Computed values

[DFT (r2SCAN)] RuNiCaGe2 [I-4m2, tetragonal]: wavelength of the reflectance dip = 490 nm, R at the reflectance dip = 36 %
[DFT (r2SCAN)] MnNi5 [P-62m]: wavelength of the reflectance dip = 460 nm, R at the reflectance dip = 54 %